Computed values

Cd2HgSTe2 (Cm) was studied in GLLB-SC, where its electron band mass equals 0.06 m_0.
Cu2MgSnTe4 (I-42m) was studied in DFT (r2SCAN) (remark: doubtful), where its electron band mass equals 0.07 m_0.